DFT results

| Formula | Space group | System | Method | Density of states within about 0.2 eV of the Fermi level [states/eV per atom] |
|---|---|---|---|---|
| YbNiIn$_2$ | Cmcm | uniaxially strained by -3% along [010] | AM05 | 0.408 |